First-principles data

Na4AgF5 (Immm), interstitial H by DD-RSH-CAM => (+/-) level relative to the valence band maximum 5.24 eV, (+/-) level's depth below the conduction band minimum 2.45 eV
trigonal YAlTeO6 (P-31c, No. 163), vacancy on the tellurium sublattice (V_Te) by r2SCAN with HSE06 band edges => (5-/6-) level relative to the valence band maximum 5.10 eV, (5-/6-) level's depth below the conduction band minimum 0.54 eV
trigonal MgCd7O8 (P3m1, No. 156), hydrogen in an interstitial position (H_i) by DD-RSH-CAM => (+/0) level relative to the valence band maximum 2.19 eV, donor ionization energy (+/0) 0.02 eV
ilmenite-type LiNbO3 (R-3, No. 148), lithium on the niobium site (Li_Nb) by r2SCAN with HSE06 band edges (remark: further charges may be stable) => (4+/3+) level relative to the valence band maximum 0.55 eV, (4+/3+) level's depth below the conduction band minimum 4.95 eV, (3+/2+) level relative to the valence band maximum 1.11 eV, (3+/2+) level's depth below the conduction band minimum 4.39 eV, (2+/+) level relative to the valence band maximum 1.37 eV, (2+/+) level's depth below the conduction band minimum 4.13 eV
orthorhombic Ba2In2O5 (Ima2, No. 46), barium self-interstitial (Ba_i) by DFT-HSE06 (remark: further charges may be stable) => (2+/+) level relative to the valence band maximum 2.11 eV, (2+/+) level's depth below the conduction band minimum 0.08 eV, (+/0) level relative to the valence band maximum 2.17 eV, donor ionization energy (+/0) 0.02 eV
tetragonal CsBa2Ta3O10 (P4/mmm, No. 123), vacancy on the tantalum sublattice (V_Ta) by DD-RSH-CAM => (4-/5-) level relative to the valence band maximum 2.62 eV, (4-/5-) level's depth below the conduction band minimum 2.12 eV
BaMg2Bi2 (P-3m1), La on Ba's site by DFT-HSE06 => (+/0) level relative to the valence band maximum 1.12 eV, donor ionization energy (+/0) 0.00 eV
Li3TlTiS4 (P-43m), Mg on Li's site by DFT-HSE06 (remark: further charges may be stable) => (+/0) level relative to the valence band maximum 2.86 eV, donor ionization energy (+/0) 0.74 eV